Q: What does r²SCAN give for cubic Rb$_{4}$TlZn$_{3}$F$_{12}$ [Im$\bar{3}$m]?
A: The volume of the conventional unit cell is 615.6 Å³, the number of atoms in the cell is 40 and the volume per atom is 15.39 Å³.

Q: What does r²SCAN give for tetragonal SrCaZnN$_{2}$ [I4mm]?
A: The cell volume (10 atoms) is 175.8 Å³ and the volume per atom is 17.58 Å³.

Task: estimate the r²SCAN result for hexagonal SrCd$_{6}$Zn$_{4}$ [P$\bar{6}$m2].
Answer: cell volume 229.9 Å³ and number of atoms in the cell 11

Q: What does r²SCAN give for Ca2Cu3GaSb [P63/mmc]?
A: The volume of the conventional unit cell is 293.9 Å³ and the number of atoms in the cell is 14.

Q: What does PBEsol give for hexagonal PtAg [P$\bar{6}$m2]?
A: The cell volume (Z = 1) is 31.29 Å³.

Task: estimate the PBEsol result for orthorhombic HgSTe$_{4}$ [Pmmn].
Answer: unit cell volume (12 atoms) 357.5 Å³

Q: What does r²SCAN give for tetragonal In$_{6}$P$_{3}$As$_{2}$Sb [P$\bar{4}$m2]?
A: The cell volume is 337.2 Å³ and the number of formula units Z is 1.

Q: What does r²SCAN give for Zr2Co2PbBi [P-4m2]?
A: The unit cell volume is 119.4 Å³ and the number of atoms in the cell is 6.